{"compound": "orthorhombic Y2TiO5", "method": "Boltzmann equation in the hybrid HSE06", "coherence fraction κ_C/κ_L at 300 K (HSE06, BTE) [%]": 8.22, "κ_L,max/κ_L,min at 300 K (HSE06, BTE)": 1.69, "HSE06 lattice thermal conductivity along the least conductive direction at 300 K [W m-1 K-1]": 5.78, "avg. phonon linewidth/frequency (300 K, BTE, HSE06) [%]": 2.10, "mean phonon thermal conductivity at 300 K from Boltzmann transport with the HSE06 hybrid functional [W m-1 K-1]": 7.27}
{"compound": "Y2GaP", "space_group": "Cmcm, orthorhombic", "method": "Boltzmann equation in the hybrid HSE06", "coherence fraction κ_C/κ_L at 300 K (HSE06, BTE) [%]": 1.00, "HSE06 average phonon linewidth-to-frequency ratio at 300 K [%]": 0.7}
{"compound": "Ga2BiP", "space_group": "I-42d, tetragonal", "method": "Boltzmann equation in the hybrid HSE06", "coherence fraction κ_C/κ_L at 300 K (HSE06, BTE) [%]": 0.65, "avg. phonon linewidth/frequency (300 K, BTE, HSE06) [%]": 0.46}
{"compound": "LaGeBO5 stillwellite", "space_group": "P3_1, trigonal", "method": "Boltzmann equation in the hybrid HSE06", "coherence fraction κ_C/κ_L at 300 K (HSE06, BTE) [%]": 13.45, "κ_L,max/κ_L,min at 300 K (HSE06, BTE)": 1.89, "phonon thermal conductivity κ_ph in the direction where it is lowest, from the Boltzmann equation with HSE06 at 300 K [W m-1 K-1]": 2.59, "avg. phonon linewidth/frequency (300 K, BTE, HSE06) [%]": 1.98, "HSE06 lattice thermal conductivity κ_lat at 300 K, averaged over x, y and z [W m-1 K-1]": 3.36}